Formula; Space group; Theory; Result
TaRu₂Ti; Fm3̄m; BEEF-vdW; unit-cell volume (Z = 4) 246.4 Å³
CsRbKSnBS5; P-1; r2SCAN+rVV10; "unit cell volume 573.6 Å³; number of atoms in the cell 20; volume per atom 28.68 Å³"